{"formula": "SnO4Se", "sg": "Ima2, no. 46", "case": "at 300 K", "xc": "DFT (r2SCAN)", "median v_g of heat-carrying phonons along the κ_max direction [km/s]": 2.2}